{"compound": "Cu2CaO2", "space_group": "I4_1/amd", "system": "O-site N (N_{O}), dopant: N, 12.5%", "method": "DFT-PBE", "total spin moment per cell [μB]": 0.959, "largest local magnetic moment (spin contribution) [μB]": 0.151}